DFT results

| Formula | Theory | Remark | Valence offset (film less substrate) [eV] | Conduction offset (film less substrate) [eV] |
|---|---|---|---|---|
| cubic ZnSe(100)/tetragonal CdSnP2(100) interface, lattice match 3 | r²SCAN+rVV10 with HSE06 band edges | not checked against measurements | -0.16 | 0.98 |